{"formula": "Hf2SnO6", "sg": "P21/c", "xc": "r2SCAN+rVV10", "cell volume [Å³]": 838.8, "number of formula units Z": 8, "volume per atom [Å³]": 11.65}
{"formula": "BaCa3Zn", "sg": "P2_1/m", "xc": "r2SCAN meta-GGA", "unit cell volume [Å³]": 424.0, "number of atoms in the cell": 10}